Simulation summary

KLi2BN2 [I4/mmm, tetragonal] by r2SCAN => energy above hull 0.0 meV/atom, cohesive energy 4.16 eV/atom, density 2.18 g/cm³
Ag2V2O7 [C2/c] by r2SCAN => energy above hull 53 meV/atom, cohesive energy 4.81 eV/atom, density 4.19 g/cm³
Cs2LiMnCl6 [C2/m] by r²SCAN+U+rVV10 => energy above hull 0.0 meV/atom, density 3.38 g/cm³
Na6HCl5 [C2/m] by r2SCAN => energy above hull 21 meV/atom, cohesive energy 3.05 eV/atom, density 2.08 g/cm³
K3YSb2O6 [P-3m1] by r2SCAN => energy above hull 0.0 meV/atom, cohesive energy 4.58 eV/atom, density 4.04 g/cm³, formation energy with spin-orbit coupling -2.175 eV/atom
Na2PuSbTe4 [P2/m] by r²SCAN+rVV10 => energy above hull 8 meV/atom, cohesive energy 3.29 eV/atom, density 6.01 g/cm³, formation energy with spin-orbit coupling -0.922 eV/atom
CuC5N2H5I [P-1, triclinic] by r²SCAN+rVV10 => energy above hull 195 meV/atom, cohesive energy 4.73 eV/atom, density 2.87 g/cm³, formation energy with spin-orbit coupling -0.058 eV/atom
Cs2TlMg2Br7 [I4/mmm, tetragonal] by r²SCAN+rVV10 => energy above hull 46 meV/atom, cohesive energy 3.20 eV/atom, density 4.56 g/cm³, formation energy with spin-orbit coupling -1.683 eV/atom
CsYTeSe [R3m] by r²SCAN+rVV10 => energy above hull 34 meV/atom, cohesive energy 4.41 eV/atom, density 5.03 g/cm³, formation energy with spin-orbit coupling -1.821 eV/atom
CsSrScF6 [Imma, orthorhombic] by r2SCAN => energy above hull 51 meV/atom, cohesive energy 5.28 eV/atom, density 3.74 g/cm³
C17H18N2O [P21] by r²SCAN+rVV10 => energy above hull 181 meV/atom, cohesive energy 4.95 eV/atom, density 1.33 g/cm³
Ca2ZnBi2 [Cmc21] by r²SCAN+rVV10 => energy above hull 8 meV/atom, cohesive energy 3.03 eV/atom, density 6.42 g/cm³, formation energy with spin-orbit coupling -0.765 eV/atom
RbAs4O6F [P6/mmm, hexagonal] by r²SCAN+rVV10 => energy above hull 62 meV/atom, cohesive energy 4.09 eV/atom, density 3.96 g/cm³
KLuSiS4 [P21, monoclinic] by r2SCAN => energy above hull 0.0 meV/atom, cohesive energy 4.69 eV/atom, density 3.63 g/cm³
Hg2SnSiP4 [I-4] by r2SCAN => energy above hull 16 meV/atom, cohesive energy 2.86 eV/atom, density 6.00 g/cm³, formation energy with spin-orbit coupling -0.082 eV/atom
BaMgF6 [C2/m, monoclinic] by r2SCAN => energy above hull 87 meV/atom, cohesive energy 4.07 eV/atom, density 3.92 g/cm³